Simulation summary

Task: estimate the r2SCAN+rVV10 result for ReOBr4 [No. 87].
Answer: small-sphere absorption in water over the 400–700 nm range 26 μm²/μm³ and small-sphere absorption in water over the 700–1350 nm range 5.9 μm²/μm³

Q: What does r2SCAN meta-GGA give for YRh2In5 [Immm]?
A: The small-sphere absorption in water over the 400–700 nm range is 16 μm²/μm³ and the small-sphere absorption in water over the 700–1350 nm range is 5.4 μm²/μm³.

Q: What does r2SCAN meta-GGA give for RhZn6 [Fm-3m]?
A: The small-sphere absorption in water over the 400–700 nm range is 14 μm²/μm³ and the small-sphere absorption in water over the 700–1350 nm range is 6.7 μm²/μm³.

Task: estimate the r2SCAN meta-GGA result for Y4AuO7 [No. 12].
Answer: small-sphere absorption in water over the 400–700 nm range 1.6 μm²/μm³ and small-sphere absorption in water over the 700–1350 nm range 12 μm²/μm³

Task: estimate the r2SCAN meta-GGA result for Nb2PtGa [Pmmm].
Answer: small-sphere absorption in water over the 400–700 nm range 11 μm²/μm³ and small-sphere absorption in water over the 700–1350 nm range 5.2 μm²/μm³

Q: What does r2SCAN meta-GGA give for Zr2ZnP [P21/m]?
A: The small-sphere absorption in water over the 400–700 nm range is 14 μm²/μm³ and the small-sphere absorption in water over the 700–1350 nm range is 6.0 μm²/μm³.

Task: estimate the r2SCAN meta-GGA result for Ba3Cu3Ga8 [No. 71].
Answer: small-sphere absorption in water over the 400–700 nm range 13 μm²/μm³ and small-sphere absorption in water over the 700–1350 nm range 5.2 μm²/μm³

Task: estimate the r2SCAN meta-GGA result for MgHf4Ru5 [P4/mmm].
Answer: small-sphere absorption in water over the 400–700 nm range 11 μm²/μm³ and small-sphere absorption in water over the 700–1350 nm range 6.4 μm²/μm³

Task: estimate the r2SCAN meta-GGA result for SrIrCu2 [No. 166].
Answer: small-sphere absorption in water over the 400–700 nm range 14 μm²/μm³ and small-sphere absorption in water over the 700–1350 nm range 4.8 μm²/μm³

Q: What does r2SCAN meta-GGA give for Sc6PtP2S3 [No. 12]?
A: The small-sphere absorption in water over the 400–700 nm range is 18 μm²/μm³ and the small-sphere absorption in water over the 700–1350 nm range is 12 μm²/μm³.

Task: estimate the r2SCAN meta-GGA result for Pt3Cu2Zn4 [No. 12].
Answer: small-sphere absorption in water over the 400–700 nm range 23 μm²/μm³ and small-sphere absorption in water over the 700–1350 nm range 3.5 μm²/μm³

Q: What does r2SCAN meta-GGA give for Ag3Au4Zn2 [No. 12]?
A: The small-sphere absorption in water over the 400–700 nm range is 31 μm²/μm³ and the small-sphere absorption in water over the 700–1350 nm range is 1.1 μm²/μm³.

Task: estimate the r2SCAN meta-GGA result for CaNiIn4 [No. 51].
Answer: small-sphere absorption in water over the 400–700 nm range 12 μm²/μm³ and small-sphere absorption in water over the 700–1350 nm range 2.9 μm²/μm³

Q: What does r2SCAN meta-GGA give for PaPt5 [No. 216]?
A: The small-sphere absorption in water over the 400–700 nm range is 10 μm²/μm³ and the small-sphere absorption in water over the 700–1350 nm range is 2.7 μm²/μm³.

Q: What does r2SCAN meta-GGA give for MgAgGa [I4mm]?
A: The small-sphere absorption in water over the 400–700 nm range is 9.5 μm²/μm³ and the small-sphere absorption in water over the 700–1350 nm range is 2.7 μm²/μm³.

Task: estimate the r2SCAN meta-GGA result for Y3Rh8Sn [No. 160].
Answer: small-sphere absorption in water over the 400–700 nm range 14 μm²/μm³ and small-sphere absorption in water over the 700–1350 nm range 3.0 μm²/μm³